First-principles data

Formula	Symmetry	System	Theory	Remark	Surface energy σ [J m-2]	observed
tetragonal Li₂S₄SiZn	I4̄, no. 82	(100) face, 5.5 Å slab	HSE06	-	0.52	-
tetragonal Sn₂Te₃	P4/nmm, no. 129	(001) face	r2SCAN+rVV10	-	0.32	-
Eu(ClO4)3	P63/m	(10-10) surface, ending in half a plane of O over half a plane of O and Cl	r2SCAN	-	0.11	-
hexagonal C₁₂Li	P6/mmm, no. 191	(0001) face, 6 C termination above Li	r2SCAN+rVV10	-	0.24	-
B19 IrMo	Pmma, no. 51	(101) face	r2SCAN	-	3.22	-
monoclinic K₂MoO₄	C2/m, no. 12	(100) face	r2SCAN+rVV10	-	0.37	-
hexagonal Be₃N₄Nb₂	P6₃/mmc, no. 194	(0001) face	r2SCAN	-	1.47	-
monoclinic RhSi₂Y₂	C2/m, no. 12	(010) face, 6.3 Å slab	WC	doubtful: it includes the strain energy of another functional's geometry	1.92	-
B19 TiPt	Pmma	(101) surface, ending in Ti over Pt	r2SCAN	-	2.44	-
hexagonal CNb	P6₃/mmc, no. 194	(0001) face, half a plane of Nb termination above C, Nb, C, Nb and C	r2SCAN	-	3.37	CNb (Fm-3m): mean surface energy = 2.35 J/m²
trigonal AlAsGe₂Si₂	P3m1, no. 156	(112̄0) face	r2SCAN	-	1.21	-
Ru3Pt5	P4/mmm	(110) surface, 9.6 Å film	LDA	doubtful: it includes the strain energy of another functional's geometry	3.02	-
Cr2S3	P-31c	(10-10) surface, ending in Cr3S4 over Cr2S4	r2SCAN	-	1.28	-
BaSO4	Pnma	(210) surface, ending in O over O and BaSO2	r2SCAN	-	0.41	-
Fe4RhAl2	R-3m	(01-18) surface	r2SCAN	-	2.19	-
tetragonal BaP₂Sn₂	P4₂mc, no. 105	(100) face	r2SCAN+rVV10	perhaps lowered by a distortion	0.63	-
hexagonal Pd₃Ti	P6₃/mmc, no. 194	(202̄1) face	r2SCAN	-	1.92	-
MnGe2Se4	P21/m	(102) surface	r2SCAN+rVV10	perhaps lowered by a distortion	0.27	-
tetragonal GeMoTc₂	P4₂/mmc, no. 131	(102) face	r2SCAN	-	2.00	-
tetragonal In₅LaZn	P4/mmm, no. 123	(100) face, half a plane of In termination above LaZnIn₂	r2SCAN	-	0.63	-
triclinic BC₂ClF₁₂O₂	P1, no. 1	(102) face	r2SCAN+rVV10	-	0.09	-
tetragonal MoNb₆Ru	I4/mmm, no. 139	(112) face	r2SCAN+rVV10	-	3.12	-
double perovskite La₂MnNiO₆	P2₁/c, no. 14	(010) face, 8.1 Å slab	r2SCAN	-	1.43	-
tetragonal AlGeLaO₆Sr	P4₂/mmc, no. 131	(100) face	r2SCAN	may be polar	1.74	-